First-principles data

Cu₃Ir (Pm3̄m) was studied in DFT (PBEsol), where its density of states within about 0.4 eV of the Fermi energy equals 0.710 states/eV per atom, its Hill-averaged shear modulus GH equals 65.89 GPa, its VRH-averaged elastic modulus E equals 179.9 GPa, its ω_max(Γ) of the simulation cell equals 252.9 1/cm, its mixing energy relative to Ir and Cu in the Fm3̄m structure equals 122.2 meV per atom and its ν_VRH equals 0.366.
Within DFT (PBE), ZrNbO₄ (P4̄m2) (remark: doubtful) is found to have a density of states within about 0.4 eV of the Fermi energy of 0.502 states/eV per atom.
Within r2SCAN meta-GGA, Li₃Os₃PdO₈ (R3̄m) (remark: doubtful: two programs disagree under PBEsol) is found to have a density of states within about 0.4 eV of the Fermi energy of 0.330 states/eV per atom.
Within DFT (PBE), AlB2-type NbB₂ is found to have a density of states within about 0.4 eV of the Fermi energy of 0.347 states/eV per atom.